DFT results

Task: estimate the HSE06 result for MoAlGe (P3_212).
Answer: unit cell volume 132.9 Å³, number of atoms in the cell 9 and volume per atom 14.77 Å³

Task: estimate the MACE-MPA-0 (machine-learned potential) result for Lu2ScAlO6 (P4/mmm).
Answer: volume of the conventional unit cell (10 atoms) 112.5 Å³

Task: estimate the PBEsol result for ordered Ta0.5Nb0.5Sb (Imm2).
Answer: conventional cell volume 165.5 Å³ and number of atoms in the cell 8

Q: What does PBEsol give for Sc2CoGeSi (C2/m)?
A: The volume of the conventional unit cell (Z = 4) is 320.0 Å³.